Task: estimate the r2SCAN result for a-Co0.75Y0.25 (remark: a learned potential made the glass).
Answer: phonon contribution to the entropy at 300 K 4.10 k_B per atom and zero-point energy 30.6 meV per atom

Task: estimate the r2SCAN result for a-Co81Hf10Zr9 (remark: a learned potential made the glass).
Answer: phonon contribution to the entropy at 300 K 3.88 k_B per atom and zero-point energy 33.0 meV per atom

Q: What does r2SCAN+rVV10 give for glassy Ta2O5-doped ZrO2 (21.2 mol% Ta2O5) (remark: a learned potential made the glass)?
A: The phonon contribution to the entropy at 300 K is 2.31 k_B per atom and the zero-point energy is 69.7 meV per atom.

Q: What does r2SCAN+rVV10 give for glassy Si0.7N0.19H0.11 (2.304 g/cm3) (remark: a learned potential made the glass)?
A: The phonon contribution to the entropy at 300 K is 1.91 k_B per atom and the zero-point energy is 91.3 meV per atom.

Task: estimate the r2SCAN+rVV10 result for glassy B54N46 (2.716 g/cm3) (remark: a learned potential made the glass).
Answer: phonon contribution to the entropy at 300 K 0.735 k_B per atom and zero-point energy 143 meV per atom

Q: What does r2SCAN+rVV10 give for glassy ZrO2/La2O3-doped SiO2 (12.3 mol% ZrO2 and 2.6 mol% La2O3) (remark: a learned potential made the glass)?
A: The phonon contribution to the entropy at 300 K is 1.85 k_B per atom and the zero-point energy is 97.9 meV per atom.

Task: estimate the r2SCAN+rVV10 result for glassy Ge35S31Sb21Te13 (remark: a learned potential made the glass).
Answer: phonon contribution to the entropy at 300 K 4.64 k_B per atom and zero-point energy 29.5 meV per atom

Q: What does r2SCAN+rVV10 give for glassy TiO2-PbO (38 mol% PbO, balance TiO2) (remark: a learned potential made the glass)?
A: The phonon contribution to the entropy at 300 K is 2.78 k_B per atom and the zero-point energy is 63.7 meV per atom.

Task: estimate the r2SCAN+rVV10 result for glassy Al2O3-Lu2O3-HfO2-SiO2 (28.3 mol% HfO2, 16.5 mol% Lu2O3 and 14.2 mol% SiO2, balance Al2O3) (remark: a learned potential made the glass).
Answer: phonon contribution to the entropy at 300 K 2.03 k_B per atom and zero-point energy 81.1 meV per atom

Q: What does r2SCAN+rVV10 give for glassy Ge48Se27Te25 (remark: a learned potential made the glass)?
A: The phonon contribution to the entropy at 300 K is 5.18 k_B per atom and the zero-point energy is 23.4 meV per atom.

Q: What does r2SCAN+rVV10 give for glassy Ta2O5-Al2O3-Nb2O5 (31 mol% Al2O3 and 18 mol% Nb2O5, balance Ta2O5) (remark: a learned potential made the glass)?
A: The phonon contribution to the entropy at 300 K is 2.23 k_B per atom and the zero-point energy is 76.9 meV per atom.

Q: What does r2SCAN give for glassy Ni50Ti28N22 (remark: a learned potential made the glass; the alloy has partly unmixed; some cells are partly ordered)?
A: The phonon contribution to the entropy at 300 K is 2.97 k_B per atom and the zero-point energy is 50.5 meV per atom.

Task: estimate the r2SCAN+rVV10 result for glassy S35Ge30Te28As7 (remark: a learned potential made the glass).
Answer: phonon contribution to the entropy at 300 K 4.55 k_B per atom and zero-point energy 32.2 meV per atom

Task: estimate the r2SCAN+rVV10 result for glassy SiO2-Al2O3-BaO (19.3 mol% BaO and 13.6 mol% Al2O3, balance SiO2) (remark: a learned potential made the glass).
Answer: phonon contribution to the entropy at 300 K 2.00 k_B per atom and zero-point energy 93.7 meV per atom

Task: estimate the r2SCAN result for a-Co65B19Nb16 (remark: a learned potential made the glass).
Answer: phonon contribution to the entropy at 300 K 3.10 k_B per atom and zero-point energy 47.0 meV per atom

Task: estimate the r2SCAN+rVV10 result for glassy Se49S32Ge19 (remark: a learned potential made the glass).
Answer: phonon contribution to the entropy at 300 K 4.52 k_B per atom and zero-point energy 33.5 meV per atom

Task: estimate the r2SCAN+rVV10 result for glassy Al0.6Hf0.28Si0.12O1.03N0.44 (remark: a learned potential made the glass).
Answer: phonon contribution to the entropy at 300 K 1.82 k_B per atom and zero-point energy 86.5 meV per atom

Q: What does r2SCAN+rVV10 give for glassy Al2O3-MgO-SiO2 (33.3 mol% Al2O3 and 13.3 mol% SiO2, balance MgO) (remark: a learned potential made the glass)?
A: The phonon contribution to the entropy at 300 K is 1.74 k_B per atom and the zero-point energy is 86.7 meV per atom.

Q: What does r2SCAN+rVV10 give for glassy SiO2-Y2O3-Al2O3 (19.6 mol% Y2O3 and 11.1 mol% Al2O3, balance SiO2) (remark: a learned potential made the glass)?
A: The phonon contribution to the entropy at 300 K is 1.92 k_B per atom and the zero-point energy is 90.2 meV per atom.

Q: What does r2SCAN+rVV10 give for glassy Ge0.56Ti0.44O2 (remark: a learned potential made the glass)?
A: The phonon contribution to the entropy at 300 K is 2.20 k_B per atom and the zero-point energy is 77.6 meV per atom.

Task: estimate the r2SCAN+rVV10 result for amorphous Hf₂₄.₃Zr₁₃.₁O₃₈.₂N₂₄.₄ (remark: a learned potential made the glass).
Answer: phonon contribution to the entropy at 300 K 2.42 k_B per atom and zero-point energy 67.8 meV per atom

Q: What does r2SCAN+rVV10 give for glassy B2O3-SiO2-Al2O3 (42.5 mol% SiO2 and 11.8 mol% Al2O3, balance B2O3) (remark: a learned potential made the glass)?
A: The phonon contribution to the entropy at 300 K is 1.68 k_B per atom and the zero-point energy is 117 meV per atom.

Task: estimate the r2SCAN+rVV10 result for amorphous Si65Al13Y13B9 oxide (remark: a learned potential made the glass).
Answer: phonon contribution to the entropy at 300 K 1.82 k_B per atom and zero-point energy 99.9 meV per atom

Task: estimate the r2SCAN+rVV10 result for glassy SiO2-B2O3-Na2O (16.7 mol% B2O3 and 16.7 mol% Na2O, balance SiO2) (remark: a learned potential made the glass; the cells have voids).
Answer: phonon contribution to the entropy at 300 K 1.92 k_B per atom and zero-point energy 102 meV per atom